At the r2SCAN+rVV10 level, CsGe2Cl5 (space group I4/mcm) shows an effective mass of electrons of 0.49 m₀.
According to r2SCAN+rVV10, dithallium pentasulfide (Tl2S5) (space group P2_12_12_1) has an effective mass of electrons of 1.40 m₀.